Calculated properties

r2SCAN+D3(BJ)-ATM gives monoclinic Ba2O9V3 (space group #4) a cell volume of 410.8 Å³ and a number of atoms in the cell of 28.
r2SCAN+rVV10 predicts that tetragonal Cu3SbTe4 (space group #121) has a cell volume (16 atoms) of 438.9 Å³ and a volume per atom of 27.43 Å³.
r2SCAN+D3(BJ) gives trigonal Ga2In2STe3 (space group #156) a cell volume of 245.7 Å³ and a number of formula units Z of 1.
rev-vdW-DF2 gives 3R-S2Ta a cell volume (hexagonal axes) of 172.4 Å³ and a number of formula units Z of 3.
optB88-vdW gives cubic Ni3Sn (space group #225) a cell volume (Z = 4) of 208.6 Å³.
r²SCAN predicts that monoclinic FLa4NO4 (space group #10) has a cell volume (10 atoms) of 169.7 Å³.
r²SCAN gives orthorhombic FeGe3Mg3Mn2 (space group #59) a cell volume of 304.4 Å³ and a number of formula units Z of 2.
LDA predicts that TiSi (space group Cmmm) has a cell volume (4 atoms) of 55.39 Å³.
r2SCAN+D3(BJ) gives orthorhombic S2Si (space group #72) a cell volume (12 atoms) of 289.7 Å³ and a volume per atom of 24.14 Å³.
r²SCAN predicts that tetragonal HfIn3 (space group #139) has a cell volume of 352.3 Å³ and a number of atoms in the cell of 16.
r²SCAN gives CdZnPbO4 (space group Pmma) a cell volume (Z = 2) of 189.6 Å³.
MACE-MPA-0 (machine-learned potential) predicts that orthorhombic Cd3Pt (space group #47) has a cell volume of 77.27 Å³ and a number of formula units Z of 1.